Computed values

hexagonal Al3NiPd2Sc3 in P-62m by r²SCAN -> elastic constant C11 158 GPa, elastic constant C12 91.9 GPa, elastic constant C13 111 GPa, elastic constant C33 120 GPa, elastic constant C44 63.4 GPa
Ba2UPuO6 in I4/m by r2SCAN+U -> saturation magnetization 0.41 T
orthorhombic Al6FeIr5 in Cmmm by r²SCAN -> volume per atom 13.1 Å³ per atom
Pd2Pt3Zn in Fddd by r²SCAN -> interband ε_2 averaged over 800–2500 nm 75
tetragonal Cu4Se4Zr in I-42m by r2SCAN shifted to the HSE06 gap -> ordinary refractive index at 589 nm 3.10, refractive index at 589 nm for light polarized along c 3.12
tetragonal CdN4NiSn2 in I-4, (1,1) superlattice by r²SCAN -> volume per atom 14.4 Å³ per atom
NiBBi in P4/nmm by r2SCAN+rVV10 -> formation energy 0.17 eV atom⁻¹
orthorhombic AlLaSiY in Amm2 by r²SCAN -> CIE 1976 lightness 73, a* (CIELAB colour) 2, color parameter b* -3, chroma in the CIE L*a*b* colour space 4
orthorhombic InSbTe3 in Pnma by HSE06+D3 -> calculated minimum direct band gap 1.08 eV, calculated SOC-corrected band gap 0.66 eV, density 6.64 g/cm³, formation energy ΔE_cp relative to the most competing phases 36 meV atom⁻¹
Sc6MnNi5 in Pmma by r²SCAN -> number of electrons in occupied 3d states per Sc atom 2.0, barycentre of the filled part of the Sc 3d band referenced to the Fermi energy -2.08 eV, number of electrons in occupied 3d states per Mn atom 5.5, barycentre of the filled part of the Mn 3d band referenced to the Fermi energy -3.51 eV, number of electrons in occupied 3d states per Ni atom 8.9, barycentre of the filled part of the Ni 3d band referenced to the Fermi energy -2.13 eV
tetragonal NbO3Sr in I4/mcm by OFR2 -> formation energy -2.97 eV atom⁻¹
cubic TbHg(110)/tetragonal TiAl(110) stack by r2SCAN+rVV10 -> work of separation W_sep 2.20 J/m², shortest interatomic distance across the interface 2.71 Å, V_CPD -0.43 eV